First-principles data

YCu2AgP2 [P-3m1, #164] | r2SCAN | ⟨V_Bader⟩(Y) 14.3 Å3 | ⟨V_Bader⟩(Cu) 12.9 Å3 | ⟨V_Bader⟩(Ag) 16.9 Å3 | ⟨V_Bader⟩(P) 20.7 Å3
HfZrSi2 [Pmc21] | r2SCAN | ⟨V_Bader⟩(Hf) 15.0 Å3 | ⟨V_Bader⟩(Zr) 14.6 Å3 | ⟨V_Bader⟩(Si) 19.8 Å3
Mg4AgZn [I422] | r2SCAN | ⟨V_Bader⟩(Mg) 11.1 Å3 | ⟨V_Bader⟩(Ag) 40.0 Å3 | ⟨V_Bader⟩(Zn) 34.9 Å3
CsPbTa6Cl18 [P-31c] | r2SCAN | ⟨V_Bader⟩(Cs) 40.6 Å3 | ⟨V_Bader⟩(Pb) 25.1 Å3 | ⟨V_Bader⟩(Ta) 13.7 Å3 | ⟨V_Bader⟩(Cl) 28.2 Å3
DyRu3B2 [P6/mmm, #191] | r2SCAN | ⟨V_Bader⟩(Dy) 15.0 Å3 | ⟨V_Bader⟩(Ru) 15.8 Å3 | ⟨V_Bader⟩(B) 7.9 Å3
Cr2(NH3)6(NH2)3I3 [P63/mmc, #194] | r2SCAN+rVV10 | ⟨V_Bader⟩(Cr) 8.4 Å3 | ⟨V_Bader⟩(N) 14.9 Å3 | ⟨V_Bader⟩(H) 4.2 Å3 | ⟨V_Bader⟩(I) 54.1 Å3
K2Cr2TiTe6 [C2/m, #12] | r2SCAN+rVV10 | ⟨V_Bader⟩(K) 23.1 Å3 | ⟨V_Bader⟩(Cr) 12.3 Å3 | ⟨V_Bader⟩(Ti) 11.1 Å3 | ⟨V_Bader⟩(Te) 42.1 Å3
BaMg4Ge3 [P4/mmm, #123] | r2SCAN | ⟨V_Bader⟩(Ba) 27.4 Å3 | ⟨V_Bader⟩(Mg) 7.6 Å3 | ⟨V_Bader⟩(Ge) 43.2 Å3
Ba2CaGaTe5 [Cmc21, #36] | r2SCAN+rVV10 | ⟨V_Bader⟩(Ba) 28.1 Å3 | ⟨V_Bader⟩(Ca) 14.8 Å3 | ⟨V_Bader⟩(Ga) 18.3 Å3 | ⟨V_Bader⟩(Te) 45.9 Å3
MnSc2HfS6 [R3, #146] | r2SCAN | ⟨V_Bader⟩(Mn) 11.8 Å3 | ⟨V_Bader⟩(Sc) 10.2 Å3 | ⟨V_Bader⟩(Hf) 12.3 Å3 | ⟨V_Bader⟩(S) 27.4 Å3
Ba2ZnS3 [Pnma, #62] | r2SCAN+rVV10 | ⟨V_Bader⟩(Ba) 26.3 Å3 | ⟨V_Bader⟩(Zn) 13.3 Å3 | ⟨V_Bader⟩(S) 30.7 Å3
Re2O5(SO4)2 [Pbcm] | r2SCAN+rVV10 | ⟨V_Bader⟩(Re) 9.4 Å3 | ⟨V_Bader⟩(S) 3.6 Å3 | ⟨V_Bader⟩(O) 14.4 Å3
Nb4O5 [P42/nmc, #137] | r2SCAN | ⟨V_Bader⟩(Nb) 13.1 Å3 | ⟨V_Bader⟩(O) 10.9 Å3
SrPd2Al [P63/mmc, #194] | r2SCAN | ⟨V_Bader⟩(Sr) 20.2 Å3 | ⟨V_Bader⟩(Pd) 27.9 Å3 | ⟨V_Bader⟩(Al) 12.0 Å3
CsAg2AuS2 [C2/m, #12] | r2SCAN+rVV10 | ⟨V_Bader⟩(Cs) 36.9 Å3 | ⟨V_Bader⟩(Ag) 24.7 Å3 | ⟨V_Bader⟩(Au) 29.2 Å3 | ⟨V_Bader⟩(S) 27.0 Å3
U2O2IBr [P4mm, #99] | r2SCAN+rVV10 | ⟨V_Bader⟩(U) 20.3 Å3 | ⟨V_Bader⟩(O) 12.0 Å3 | ⟨V_Bader⟩(I) 39.4 Å3 | ⟨V_Bader⟩(Br) 31.8 Å3
Y3RhZn2 [Cmmm] | r2SCAN | ⟨V_Bader⟩(Y) 16.4 Å3 | ⟨V_Bader⟩(Rh) 29.2 Å3 | ⟨V_Bader⟩(Zn) 25.6 Å3
Ta4NbRu [Cmmm, #65] | r2SCAN | ⟨V_Bader⟩(Ta) 16.6 Å3 | ⟨V_Bader⟩(Nb) 15.9 Å3 | ⟨V_Bader⟩(Ru) 19.9 Å3
Zr4GaC2S [P-6m2] | r2SCAN | ⟨V_Bader⟩(Zr) 13.4 Å3 | ⟨V_Bader⟩(Ga) 25.6 Å3 | ⟨V_Bader⟩(C) 14.9 Å3 | ⟨V_Bader⟩(S) 21.0 Å3
Ni3Pt12Zn [P4/mmm] | r2SCAN | ⟨V_Bader⟩(Ni) 9.9 Å3 | ⟨V_Bader⟩(Pt) 15.9 Å3 | ⟨V_Bader⟩(Zn) 9.6 Å3
Cs2RbRuF6 [Fm-3m, #225] | r2SCAN | ⟨V_Bader⟩(Cs) 35.8 Å3 | ⟨V_Bader⟩(Rb) 23.1 Å3 | ⟨V_Bader⟩(Ru) 12.1 Å3 | ⟨V_Bader⟩(F) 15.6 Å3
Cs3CuMn2Cl9 [C2/m] | r2SCAN+U+rVV10 | ⟨V_Bader⟩(Cs) 33.5 Å3 | ⟨V_Bader⟩(Cu) 11.1 Å3 | ⟨V_Bader⟩(Mn) 11.2 Å3 | ⟨V_Bader⟩(Cl) 27.7 Å3
Mg4In2Ga [Cmcm, #63] | r2SCAN | ⟨V_Bader⟩(Mg) 8.5 Å3 | ⟨V_Bader⟩(In) 40.7 Å3 | ⟨V_Bader⟩(Ga) 42.6 Å3
Ba2Cu3AgSb4 [P-4m2] | r2SCAN+rVV10 | ⟨V_Bader⟩(Ba) 26.0 Å3 | ⟨V_Bader⟩(Cu) 16.7 Å3 | ⟨V_Bader⟩(Ag) 21.1 Å3 | ⟨V_Bader⟩(Sb) 29.4 Å3